First-principles data

* cubic N64 Ta63 Ti1 in Fm-3m: DFT-r2SCAN cell volume V 5494 Å³, number of formula units Z 4